Calculated properties

With DFT (r2SCAN), we obtain for rhombohedral Sr₃Rh₇Zn₂ in R3̄m a shear modulus of 47.3 GPa, a Young's modulus E of 126 GPa, a Poisson ratio (ν) of 0.33, a ρ of 8.53 g cm⁻³, an inverse volume compressibility of 124 GPa and an elastic anisotropy index Aᵁ of 0.22.
Calculations on orthorhombic BaCuScTe₃(001) in Cmcm with DFT (r2SCAN) yield a surface energy γ of 0.43 J/m2.